Calculated properties

crystal, symmetry, system, theory, remark, result
Au2 Rh2 Zn3, I4/mmm, -, r2SCAN, -, atomic volume 15 A^3/atom
Al1 Ni1 Sn1, F-43m, -, PBEsol, -, density of states within about 0.4 eV of the Fermi energy 0.327 states/eV per atom
Li6O(PO4)Br, F-43m, -, HSE06, -, optical permittivity ε_opt 2.70; index of refraction 1.64; linear birefringence 0.000; sub-bandgap reflectance 0.059; electronic contribution to the polarizability 12.2 Å³ per formula unit
Si2 Sr1 Y1 Zn2, P-3m1, -, r2SCAN, -, electrical resistivity at 300 K 51 μΩ-cm
Co4 Cu1 Rh1 Ti2, P4/mmm, pressurized to 10 GPa, r2SCAN, doubtful, density of states within about 0.4 eV of the Fermi energy 0.495 states/eV per atom; spin polarization near the Fermi level -75.07 %; largest atomic spin magnetic moment 1.757 Bohr magnetons
ZrBr2Cl6, C2/c, -, r2SCAN+rVV10, -, "m*_h,∥c 2.0 mₑ; hole effective mass perpendicular to the bc plane 9.8 mₑ; b-axis hole effective mass 34 mₑ"
C14H17N3O4S, P-1, -, r2SCAN+rVV10 shifted to the HSE06 gap, -, real part of the refractive index at 589 nm with the electric field 44° off the b axis 1.60; principal refractive index at 589 nm (44° from a) 1.96; principal index of refraction at λ = 589 nm with vibration direction 33° from c 2.55
Ba4La3F17, P1, "Mg on La's site, site 1a at 0.34 0.21 0.91", r2SCAN with HSE06 band edges, -, emission linewidth at 300 K for electron capture by the 0 charge state 1.03 eV
Sr4BiNTe, I4mm, -, r2SCAN+rVV10, -, frequency of the highest phonon mode 437 cm^-1; highest LO phonon frequency at Γ 375 cm^-1; average phonon frequency 133 cm^-1; equivalent Debye temperature for the first phonon frequency moment 256 K; largest gap in the vibrational density of states (VDOS) 73 cm^-1; vibrational energy at 0 K 24.8 meV/atom
Cs2 N2 O5, Ima2, -, r2SCAN+rVV10, -, modulus of rigidity 10 GPa; modulus of elasticity in tension 26 GPa
I4 N2 Rb5, P2/m, -, r2SCAN+rVV10, -, average Bader volume of Rb 29.4 Å³; average Bader volume of N 19.7 Å³; average Bader volume of I 55.6 Å³
Cl5 Fr2 Mn1, I4mm, -, r2SCAN+U+rVV10 shifted to the HSE06 gap, -, calculated absorption onset energy minus bandgap 0.30 eV; direct absorption onset at α = 10 μm⁻¹ 2.35 eV; direct optical absorption coefficient α at λ = 589 nm 0.00 per μm; maximum theoretical PV efficiency for a 0.5-micrometer-thick absorber (direct absorption only) 12.2 %
Cu5 P1, Cmmm, -, r2SCAN, -, elastic stiffness constant C44 54.8 GPa; elastic stiffness constant C55 69.7 GPa; elastic stiffness constant C66 61.6 GPa
Ni2Al9, P21/c, "neutral Al vacancy (site 5 of 5), 44-atom cell", LDA, -, density of states within about 0.4 eV of the Fermi energy 0.315 states/eV per atom
Fe2 Ga1 Sc1, Pmma, -, r2SCAN, -, magnetic moment 1.1 μB/atom
ordered K0.5Li0.5CeSe2, Cmcm, -, r2SCAN+rVV10, -, potassium 3p occupation number per atom 6.0; band center ε_3p − E_VBM of occupied K states -14.22 eV; cerium 5d occupation number per atom 1.8; cerium 4f occupation number per atom 1.2; band center ε_4f − E_VBM of occupied Ce states -0.25 eV; selenium 4p occupation number per atom 4.8
B4 In1 P4 Sb1, I-4, -, r2SCAN, -, hole effective mass m_h* harmonically averaged over directions 0.411 mₑ; Hill shear modulus 103.6 GPa; E_Hill 244.1 GPa; single-crystal elastic constant C11 244.6 GPa; single-crystal elastic constant C12 54.97 GPa
O4 Rh1 Sc1 Zn1, Imma, -, HSEsol, -, atomic volume 11 A^3/atom
Mg2AgSn, P4/mmm, -, r2SCAN, -, interband part of Im ε(ω) at a photon energy of 0.5 eV 5.9; interband part of Im ε(ω) at a photon energy of 0.75 eV 8.4; interband part of Im ε(ω) at a photon energy of 1 eV 27; interband part of Im ε(ω) at a photon energy of 1.25 eV 20; interband part of Im ε(ω) at a photon energy of 1.5 eV 21; interband part of Im ε(ω) at a photon energy of 2 eV 25
cubic zinc telluride, -, "Sb_Te, defect formation energy minimized over growth conditions", r2SCAN+rVV10 with HSE06 band edges, further charges may be stable, formation energy (E_F = E_g/2) 0.14 eV
Ba8 N7 Ni6, C2/c, -, r2SCAN, -, elastic stiffness constant C46 -1.6 GPa
SrPbF4, P4/mmm, -, r2SCAN shifted to the HSE06 gap with spin–orbit coupling, -, n_∞ 1.66; optical permittivity ε_opt 2.75; real part of the complex refractive index at 589 nm 1.68; long-wavelength birefringence 0.001; birefringence (λ = 589 nm) 0.002; Abbe's number 41
SrAuZn2Al, Imm2, -, r2SCAN, -, compression modulus 67 GPa
Ag1 Cd1 Cl6 In1, P-31c, -, r2SCAN+rVV10, -, E_above_hull 5 meV/atom; cohesion energy 2.94 eV per atom; ρ 4.15 g cm⁻³